Calculated properties

When the (130) surface of Zr3GeN in Cmcm (ending in Ge over Zr) is calculated with r²SCAN, the WF is 3.8 eV. We ran HSE on Hg3ZnTe4 in Amm2 and found that its calculated band gap is 0.4 eV. When Cu4Fe2SiGeS8 in Pm is calculated with SevenNet-l3i5 (machine-learned potential), the lowest ω_opt(Γ) (< 0 if imaginary) is 60.31 cm^-1. When NdZn3 in Pnma is calculated with r²SCAN, the shear modulus of elasticity is 34.5 GPa, the Young's modulus of elasticity is 89.0 GPa, the transverse contraction ratio is 0.29, the calculated density is 7.34 g/cm3, the bulk modulus B is 69.4 GPa and the A_U is 0.48. When B substituting for Si (site 1 of 2) in MgCdSi2P4 in I-4 (1 in every 8 substituted) is calculated with rSCAN (remark: doubtful: it includes the strain energy of another functional's geometry), the ΔE_sub is 1.8 eV. We ran r2SCAN+SOC on Na2TlPSe4 in I-42m (at 4 GPa) and found that its atomic volume is 25 A^3/atom. When CuAu2Ga2 in Cmc21 is calculated with r²SCAN, the formation energy from the elements is -0.1 eV atom⁻¹. When Zr5MoRh4 in P4/mmm is calculated with r²SCAN, the average Zr Bader charge is 1.47 e, the average Mo Bader charge is -1.15 e and the average Rh Bader charge is -1.55 e.